hexagonal YSi2 (10-10) deposited on Ni5Ge3 (100) was studied in r2SCAN+rVV10, where its work of separation equals 3.36 J/m^2, its shortest interatomic distance across the interface equals 2.20 Å and its contact potential difference Φ(YSi2) − Φ(Ni5Ge3) equals -0.15 eV.
ZnAl (R-3m) was studied in r2SCAN+D4, where its bulk modulus K equals 94 GPa.
Ti7Te (Fm-3m) (at 12 GPa) was studied in DFT-PBEsol, where its density of electronic states g(E) within roughly 0.2 eV on either side of the Fermi level equals 1.205 states/eV per atom.
Within HISS, Sr2ZrPd3Sb4 (P-4m2) is found to have a volume per atom of 24.4 Å3/atom.
Within DFT (LDA), a La dopant on a Ti site in rock-salt TiC (Fm-3m) (1 in 16) is found to have a density of electronic states g(E) within roughly 0.4 eV on either side of the Fermi level of 0.206 states/eV per atom.
CsKPdC2 (P3m1) (on the lattice of RbKPdC2) was studied in DFT-r2SCAN (remark: without LO-TO splitting), where its highest-frequency Γ mode without LO–TO splitting equals 1885 1/cm.
Within DFT-r2SCAN, W5MoN6 (P3m1) (+2% biaxial strain in the (0001) plane, other dimensions held) is found to have a density of electronic states g(E) within roughly 0.4 eV on either side of the Fermi level of 0.687 states/eV per atom, a strain-induced change in total energy of 17.17 meV atom⁻¹ and a half-trace of the in-plane stress tensor (compression negative) of 11.20 GPa.
Within DFT-r2SCAN, ScRhAgIn (F-43m) is found to have a shear modulus G of 37.5 GPa, an elastic modulus of 102 GPa, a Poisson's ratio (μ) of 0.36, a calculated density of 8.68 g cm⁻³, a bulk modulus under hydrostatic loading of 126 GPa and a universal anisotropy of 1.6.
Within DFT-r2SCAN, LaScSn6 (P4/mmm) is found to have a ΔEf of -0.39 eV/atom.
Within r2SCAN+rVV10 with HSE06 band edges, Fm-3m PbSe(110) on P3221 SiO2(01-11) is found to have an Ev(PbSe) - Ev(SiO2) of 3.65 eV.
Hf2Fe2Ge2C (C2/m) was studied in DFT-r2SCAN, where its Bader partial charge averaged over Hf sites equals 1.72 e, its Bader partial charge averaged over Fe sites equals 0.24 e, its Bader partial charge averaged over Ge sites equals -1.05 e and its Bader partial charge averaged over C sites equals -1.81 e.
Pnma CaTiO3(010) on R-3m RbLaO2(10-14) was studied in r2SCAN+rVV10 with HSE06 band edges, where its Ev(CaTiO3) - Ev(RbLaO2) equals 0.104 eV and its Ec(CaTiO3) - Ec(RbLaO2) equals -0.715 eV.
A H interstitial defect next to a Si monovacancy in zircon-type ZrSiO4 was studied in DFT-HSE06 (remark: v_Si can rearrange into a lower defect), where its E_bind for Fermi energy at mid-gap (positive = bound) equals 3.61 eV and its E_bind for Fermi level at the host's own trapped electron's level (positive = bound) equals 0.32 eV.
SrCoWO6 (C2) was studied in r2SCAN+U, where its E_above_hull equals 130 meV atom⁻¹ and its calculated density equals 5.98 g cm⁻³.
InBi3STe5 (Cm) was studied in rVV10, where its CBM effective mass equals 0.15 m0.
Within DFT-HSE06, RbZnO (Immm) is found to have a computed lowest direct bandgap of 1.86 eV and a computed Eg (with SOC) of 1.86 eV.